Calculated properties

lanthanum aluminum titanium oxide (LaAlTiO5) (space group C2/c, #15), -1.5% isotropic strain within the (001) plane
functional: PET-MAD-S 1.6 (machine-learned potential)
strain energy: 4.720 meV/atom
average in-plane stress (σ_xx + σ_yy)/2 (tensile > 0): -4.100 GPa

cadmium metasilicate (space group P21/c, #14), -2% uniaxial deformation along [010]
functional: PET-OMat-S+D3(BJ) (machine-learned potential)
strain energy: 2.647 meV/atom
stress along the uniaxial loading direction (positive for tension): -3.257 GPa

beta-beryllia, biaxially strained by +2.4% in the (100) plane, cell otherwise fixed
functional: PBEsol+D3(BJ)
strain energy: 12.53 meV/atom
average in-plane stress (σ_xx + σ_yy)/2 (tensile > 0): 11.60 GPa

tetragonal hafnium dioxide, -1.6% uniaxial deformation along [110]
functional: r2SCAN
strain energy: 4.384 meV/atom
stress along the uniaxial loading direction (positive for tension): -7.731 GPa